DFT results

With r2SCAN, we obtain for Mg2Pd3In3 in R-3m, no. 166 a resistivity times mean free path of 12.0 10⁻¹⁶ Ω m², a resistivity times mean free path, along the best axis of 10.7 10⁻¹⁶ Ω m², a resistivity times mean free path, along the worst axis of 16.2 10⁻¹⁶ Ω m² and a spin polarisation of the current, negative for the minority spin of 0.00 %.

With HSE06, we obtain for interstitial O in wolframite-type ScTaO4 in P2/c a transition level above valence band (0/-2) of 2.76 eV and a transition level below conduction band (0/-2) of 3.06 eV.

With r²SCAN+SOC, we obtain for mobile electrons in fluoborite (Mg3(BO3)F3) a Seebeck coefficient at 300 K (doping 1e+18 per cm³) of -408 μV/K, a Seebeck coefficient at 300 K (doping 1e+19 per cm³) of -217 μV/K and a Seebeck coefficient at 300 K (doping 1e+20 per cm³) of -70 μV/K.

With HSE06+SOC, we obtain for holes in KSnSb in P63mc a highest power factor over relaxation time (with a coefficient of at least 100 microvolt per K, 300 K) of 2.9 ×10¹⁰ W/(m K² s).

With r2SCAN, we obtain for CaMg3Zn4 in Pmma a colour CIELAB (L*) of 92, a colour CIELAB (a*) of 0.00, a colour CIELAB (b*) of 2 and a colour CIELAB (C*) of 2.

With MS-PBEl, we obtain for the Li2SnF6(001) surface in P42/mnm, no. 136 (film thickness 4.6 Å) a surface electron affinity of 2.46 eV.

Calculations on a Ti3Rh/amorphous Al2O3 stack with r2SCAN (remark: a learned potential made the glass) yield a work function of the parted electrode of 3.591 eV and a unrelaxed work of separation of 3.463 J/m².

With r²SCAN+rVV10, we obtain for Pm-3m Fe4N(110) on Im-3m W(110) a work of separation of 4.82 J/m², a shortest distance across of 2.45 Å and a contact potential of -0.879 eV.

Calculations on Ba2Sb2O7 in Imma, no. 74 with HSE06 yield a calculated band gap of 2.86 eV.

Calculations on HfZr in Pmma with r2SCAN yield a permittivity at 633 nm (ε1) of 1.5 and a permittivity at 633 nm (ε2) of 29.

Calculations on Sc6RuTe2 in P-62m, no. 189 with r2SCAN (remark: elastically unstable) yield a density of 5.23 g/cm³.

Calculations on Y3Pt4Ge2 in C2/m, no. 12 with r2SCAN yield a states at the Fermi level of 0.43 per eV per atom.

With r²SCAN+U shifted to the HSE06 gap, we obtain for TiVO4 in Cm, no. 8 a calculated onset above band gap of 0.31 eV, an onset of direct absorption at 10 per μm of 2.87 eV, a direct absorption at 589 nm of 0.00 per μm and an efficiency of an ideal solar cell 0.5 μm thick by direct absorption of 6.1 %.

With r²SCAN+U, we obtain for BaCo2(PO4)2 in R-3, no. 148 a rms displacement at 298 K (O, c) of 0.096 Å and a rms displacement at 298 K (O, perpendicular to c) of 0.082 Å.

With r2SCAN, we obtain for LaZr2Ga2 in I4/mmm, no. 139 a states at the Fermi level per eV per atom of its element (La 5d) of 0.62, a states at the Fermi level per eV per atom of its element (La 4f) of 0.078, a states at the Fermi level per eV per atom of its element (Zr 4d) of 1.03, a states at the Fermi level per eV per atom of its element (Ga 4s) of 0.013 and a states at the Fermi level per eV per atom of its element (Ga 4p) of 0.38.

With r²SCAN+D4, we obtain for HfCu in P4/nmm, no. 129 a spin polarisation of the current, negative for the minority spin of 0.00 %, a root-mean-square Fermi velocity of 5.20 10⁵ m/s, a plasma frequency along a of 5.27 eV, a plasma frequency along b of 5.27 eV, a plasma frequency along c of 3.86 eV and a lowest plasma frequency of any direction of 3.86 eV.